Calculated properties

r2SCAN gives a Ti₂AlN/4H-SiC (0001) Schottky contact a γ_int of -0.54 J/m2.
HSE06 + spin-orbit coupling predicts that conduction electrons in SrGeSe₂ in Pmc2₁, orthorhombic has a S (600 K, doping 1e+18 cm⁻³) of -450 uV/K, a S (600 K, doping 1e+19 cm⁻³) of -256 uV/K and a S (600 K, doping 1e+20 cm⁻³) of -96 uV/K.
r2SCAN gives CrCo₃As₄ in Pm, monoclinic an elastic modulus c46 of -2.3 GPa.
r2SCAN predicts that AgAlTeSe in Cc, monoclinic has a theoretical energy gap of 1.7 eV.
r2SCAN predicts that VFeRhGa in F-43m, cubic has a heat of formation of -0.4 eV atom⁻¹.
SCAN gives Mg₃Be₃NiO₈ in C2/m, monoclinic a theoretical energy gap of 2.0 eV.
r2SCAN+rVV10 gives MgBeSn₂As₄ in I-4, tetragonal (calculated at 600 K) a lattice thermal conductivity along the a axis within a single 100 nm grain of 3.7 W/m·K, a lattice thermal conductivity κL of an individual 100 nm crystallite along the b axis of 3.7 W/m·K and a lattice contribution to the thermal conductivity along c within one grain of size 100 nm of 3.2 W/m·K.
B3LYP predicts that SrGa2S4 in Fddd (on the r2SCAN structure) has a theoretical energy gap of 4.3 eV. In experiments on SrGa2S4 (Fddd), the band gap is 4.4 eV (orthorhombic).
r2SCAN predicts that Sc₄PdPt₂Ag in R-3m, rhombohedral has a mean Bader effective charge QB of Sc of 1.64 e, a mean Bader effective charge QB of Pd of -1.37 e, a mean Bader effective charge QB of Pt of -2.08 e and a mean Bader effective charge QB of Ag of -1.01 e.
r2SCAN predicts that Ba₆In₅ in Immm, orthorhombic has a plasma energy ħω_p of 1.58 eV, a square root of the mean-square Fermi velocity of 3.23 ×10⁵ m/s, a ρ·λ of 72.3 ×10⁻¹⁶ Ω m², a ħω_p,min of 1.29 eV, a highest plasma frequency ωp in any direction of 1.85 eV and a ρλ product along the best axis of 54.9 ×10⁻¹⁶ Ω m².
r2SCAN gives the (001) surface of IrF4 in Fdd2 (ending in IrF2 over 2 F) a work function φ of 6.7 eV.
r2SCAN+U shifted to the HSE06 gap predicts that Cs₂Ni₂Mo₃O₁₂ in P2₁3, cubic has a static index of refraction (electronic only) of 1.94, an electronic part of the relative permittivity (εel) of 3.76, a RI at 589 nm of 1.98, an Abbe no. of 29, a direct-transition absorption onset at α = 1 × 10⁴ cm⁻¹ of 5.14 eV and a theoretical optical absorption onset relative to Eg of 0.05 eV.
PBEsol+DMFT at 600 K with a fixed double counting gives Fe₂Pd₄SeS₃ in Cm, monoclinic (double counting: fixed, bands: pbesol, kelvin: 600) a DMFT magnetic-ion character of the band-edge states (lesser of the two edge values, 0 if there is no gap or a broad band defines it) of 0.00 %.
r2SCAN+rVV10 predicts that Tl₃USe₃ in P2₁/m, monoclinic has a n(Se 4p) per atom summed over filled states of 4.4 and a centre of gravity of the occupied Se 4p states with respect to the Fermi energy of -3.44 eV.
r2SCAN predicts that Ba3InN in Pm-3m has a bulk modulus B of 31 GPa.
r2SCAN gives a Zr₃Au/Si (001) Schottky contact a γ_int of -0.45 J/m2.
r2SCAN+rVV10 predicts that Ba₄IrAu in C2/c, monoclinic has a distance between the nearest barium and iridium atoms of 2.89 Å and a distance between the nearest barium and gold atoms of 3.21 Å.
r2SCAN+rVV10 predicts that RbNaPaBr₆ in P-31c, trigonal has an energy above the convex hull of 25 meV atom⁻¹, an atomisation energy per atom of 3.77 eV atom⁻¹, a mass density of 3.98 g/cm3 and a SOC-corrected formation energy of -1.793 eV atom⁻¹.
r2SCAN+rVV10 predicts that SnTeSe in C2/m, monoclinic (calculated at 600 K) has an upper cut-off frequency enclosing 50% of the integrated spectral thermal conductivity κ(ω) for 100 nm grains of 50 cm-1 and an upper cut-off frequency enclosing 90% of the integrated spectral thermal conductivity κ(ω) for 100 nm grains of 94 cm-1.
HSE06 with r2SCAN's spin-orbit shift gives MoSTe/GaSe bilayer a theoretical band gap Eg of the bottom layer of 2.983 eV and a theoretical band gap Eg of the top layer of 1.490 eV.
r2SCAN+rVV10 gives BaAuBi in P6₃/mmc, hexagonal an interband ε2 at 3 eV of 10 and an interband ε2 at 5 eV of 6.6.
r2SCAN+rVV10 predicts that KNa₂SbCl₆ in R3, rhombohedral has a mean K Bader volume of 21.3 Å³, a mean Na Bader volume of 9.2 Å³, a mean Sb Bader volume of 19.4 Å³ and a mean Cl Bader volume of 35.2 Å³.
r2SCAN predicts that Ba₂MgPt₂In₃ in Cm, monoclinic has a plasma energy ħω_p of 3.05 eV, a square root of the mean-square Fermi velocity of 4.67 ×10⁵ m/s, a ρ·λ of 26.2 ×10⁻¹⁶ Ω m², a ħω_p,min of 2.56 eV, a highest plasma frequency ωp in any direction of 3.61 eV and a ρλ product along the best axis of 19.5 ×10⁻¹⁶ Ω m².
r2SCAN predicts that La3FeO6 in Cmc21 has a net magnetization of 0.5 μ_B/atom.